First-principles data

formula & symmetry & case & theory & result \\
\hline
SnSr3S & Pm-3m & - & vdW-DF2 & average volume per atom 38.1 Å³/atom \\
T2-Al2MgC2 & P-3m1 & n-type carriers & r²SCAN + SOC & maximum power factor divided by relaxation time at room temperature 16 ×10¹⁰ W/(m K² s); maximum power factor divided by relaxation time at 600 K 44 ×10¹⁰ W/(m K² s); maximum power factor divided by relaxation time at 900 K 76 ×10¹⁰ W/(m K² s) \\
ScLa2N3 & Pnma & - & DFT-r2SCAN & calculated band gap E_g 0.92 eV \\
MnTi2Ge2 & P4/mbm & - & DFT-r2SCAN & imaginary part of the interband dielectric function at 3 eV 13; imaginary part of the interband dielectric function at 5 eV 12 \\